Calculated properties

formula	symmetry	method	remark	result
scheelite-type ScVO4	I41/a	PET-OMAD-S+D3(BJ) (machine-learned potential)	-	volume of the conventional unit cell 241.9 Å³; number of formula units Z 4
CdSiBi2	I-42d	PET-OMAD-S+D3(BJ) (machine-learned potential)	-	volume of the conventional unit cell (Z = 4) 507.8 Å³
tetragonal PdNiRh₄La₂B₂	I4/mmm	PBEsol	-	volume of the conventional unit cell (20 atoms) 298.4 Å³
tetragonal ZnPbTe₂	I4̄2d	HSE06	-	volume of the conventional unit cell 595.2 Å³; number of formula units Z 4
tetragonal WGeSi	I4mm	PBE	-	volume of the conventional unit cell (6 atoms) 87.33 Å³; volume per atom 14.56 Å³
cubic ZnPtPdSc	F4̄3m	r2SCAN	-	volume of the conventional unit cell 252.3 Å³; number of atoms in the cell 16
orthorhombic LuSi	Cmcm	HSE06	-	volume of the conventional unit cell 160.7 Å³; number of atoms in the cell 8; volume per atom 20.09 Å³
orthorhombic ScLaSe₂O₂	Aea2	MACE-MPA-0 (machine-learned potential)	-	volume of the conventional unit cell 447.2 Å³; number of atoms in the cell 24
monoclinic SiGeN₂O	Cc	PBE+D3(BJ)	-	volume of the conventional unit cell 257.5 Å³; number of atoms in the cell 20
trigonal Mn₂EuSb₂	P3̄m1	r2SCAN	not the ground state; doubtful	volume of the conventional unit cell (Z = 1) 139.4 Å³
tetragonal Ga₂CoV	P4/mmm	PET-OMat-S (machine-learned potential)	-	volume of the conventional unit cell 52.39 Å³; number of atoms in the cell 4
trigonal AlLa₂I₂	P3̄m1	r2SCAN	-	volume of the conventional unit cell 195.3 Å³; number of atoms in the cell 5; volume per atom 39.06 Å³
ilmenite-type ZnGeO3	R-3	PET-OMAD-S (machine-learned potential)	-	volume of the conventional unit cell (hexagonal axes, 30 atoms) 297.4 Å³
orthorhombic Al₂FeLa₃O₉	Cmmm	r2SCAN	-	volume of the conventional unit cell 337.1 Å³; number of formula units Z 2
tetragonal AlSn₂	I4/mmm	PET-OMat-S (machine-learned potential)	-	volume of the conventional unit cell 146.3 Å³; number of formula units Z 2
triclinic Nb₂Ta₂GeP₇	P1	r2SCAN	-	volume of the conventional unit cell (Z = 1) 195.6 Å³; volume per atom 16.30 Å³
Pb4ZnS5	R-3m	PET-MAD-S 1.6 (machine-learned potential)	-	volume of the conventional unit cell (hexagonal axes) 730.8 Å³; number of atoms in the cell 30
trigonal SnHfSe₄	P3̄m1	r2SCAN+rVV10	-	volume of the conventional unit cell 155.0 Å³; number of formula units Z 1; volume per atom 25.84 Å³
triclinic C₂₆H₂₆BrN₃O₃	P1	r2SCAN+rVV10	-	volume of the conventional unit cell (Z = 1) 571.1 Å³
monoclinic Sc₂S₃	C2/m	PBEsol	-	volume of the conventional unit cell 412.6 Å³; number of atoms in the cell 20; volume per atom 20.63 Å³
hexagonal Fe₃Zr₂Si	P6₃/mmc	r2SCAN	-	volume of the conventional unit cell (Z = 2) 175.6 Å³
Fe6AlB6	Cmmm	r2SCAN	-	volume of the conventional unit cell (26 atoms) 219.7 Å³
tetragonal SnSiGe₂	P4̄m2	r2SCAN	-	volume of the conventional unit cell 99.31 Å³; number of formula units Z 1; volume per atom 24.83 Å³
LiBi3O6	P21/c	r2SCANh	-	volume of the conventional unit cell 270.4 Å³; number of atoms in the cell 20
hexagonal ZnSc₃C	P6₃/m	PBEsol+U	-	volume of the conventional unit cell (10 atoms) 179.6 Å³
orthorhombic Zn₄HgS₄Se	Imm2	r2SCAN	-	volume of the conventional unit cell 427.2 Å³; number of formula units Z 2
triclinic Bi₂GaInO₈	P1̄	PBEsol	-	volume of the conventional unit cell 152.9 Å³; number of formula units Z 1
hexagonal Ru₇Ti	P6̄m2	PBEsol	-	volume of the conventional unit cell 108.7 Å³; number of formula units Z 1
zinc-blende SiGe	F4̄3m	LDA	-	volume of the conventional unit cell (8 atoms) 164.7 Å³
Li2IBr	R-3m	r2SCAN+D4	-	volume of the conventional unit cell (hexagonal axes, 12 atoms) 283.1 Å³
Zr3PtB3	Cmcm	r2SCAN	-	volume of the conventional unit cell 376.9 Å³; number of formula units Z 4; volume per atom 13.46 Å³
tetragonal ZnCo₂Lu₃	P4/mmm	r2SCAN	-	volume of the conventional unit cell (Z = 1) 112.3 Å³